compound & space group & method & energy above hull [meV/atom] & cohesive energy [eV/atom] & states at Fermi level [per eV per atom] & unenhanced Sommerfeld coefficient [mJ/(mol K²)] & density [g/cm³] \\
\hline
Zr$_2$TiRh$_5$ & Pbam & DFT (r2SCAN) & 0.0 & 6.29 & 0.45 & 8.40 & 9.87 \\